Simulation summary

At the r2SCAN level, GaYbSi [#187] shows a unit cell volume of 59.73 Å³, a number of atoms in the cell of 3 and a volume per atom of 19.91 Å³.
At the PET-OMat-S (machine-learned potential) level, Sn₃Ge₅ [#6] shows a conventional cell volume of 457.0 Å³ and a number of formula units Z of 2.
According to PET-OMat-S (machine-learned potential), Sc2AlN3 [Imm2] has a unit cell volume (12 atoms) of 158.9 Å³ and a volume per atom of 13.24 Å³.
According to PBE, Ca3Pb [Pm-3m] has a unit-cell volume (Z = 1) of 130.9 Å³.
At the PBEsol level, Sc₂CSb [#194] shows a cell volume V (8 atoms) of 139.8 Å³.
According to PET-MAD-S 1.6+D3(BJ) (machine-learned potential), Bi₂Se₂ICl [#156] has a unit-cell volume of 382.4 Å³ and a number of formula units Z of 2.
According to PET-OMat-S (machine-learned potential), CrTiMo₂N₄ [#10] has a unit cell volume (Z = 1) of 77.18 Å³.
According to r2SCAN+U+rVV10, Ti₂TlCl₈ [#2] has a unit cell volume (11 atoms) of 308.0 Å³.